compound & symmetry & system & method & result \\
\hline
CaCu$_2$GaF$_8$ & C2/m & - & r2SCAN & shear modulus G 21.6 GPa; modulus of elasticity in tension 58.9 GPa; negative ratio of transverse to axial strain 0.37; theoretical density 4.22 g/cc; inverse volume compressibility 69.1 GPa; universal elastic anisotropy index 3.0 \\
CoGe13Si17P & P1 & - & r2SCAN & energy above the convex hull 88 meV per atom; cohesive energy of the solid 4.27 eV atom⁻¹; theoretical density 3.76 g/cc \\
AgZn2AlTe4 & I-42m & - & an optimally tuned hybrid (PBE-based) & tuned SR EXX fraction 34.5 %; Wannier function spread (tuning orbital) 3.35 Å² \\
Na2YBiTe3Se & Pm & +2% biaxial strain in the (010) plane, other dimensions held & HISS & theoretical lowest direct bandgap 2.450 eV \\
Li$_9$BaPd$_3$ & C2/m & - & r2SCAN & formation energy per atom -0.25 eV atom⁻¹ \\
Au$_5$Al & C2/m & - & r2SCAN & ε$_1$ at 633 nm -15; ε″(633 nm) 9.5 \\
Pu$_3$Al & P4mm & +2.4% (001) biaxial strain & GAM & theoretical E$_{gap}$ 0.00 eV \\
FeZnGe$_4$ & I4/mcm & - & r2SCAN & N_3d(E$_F$) of Fe in states/(eV·Fe atom) 0.47; N_3d(E$_F$) of Zn in states/(eV·Zn atom) 0.005; N_4s(E$_F$) of Ge in states/(eV·Ge atom) 0.052; N_4p(E$_F$) of Ge in states/(eV·Ge atom) 0.099 \\